Calculated properties

formula, space group, method, lattice specific heat at 298 K in the harmonic approximation (r2SCAN) [J/(mol K)]
ordered InAs0.875P0.125, "F-43m, no. 216", "r2SCAN+rVV10, harmonic, at constant volume", 47.2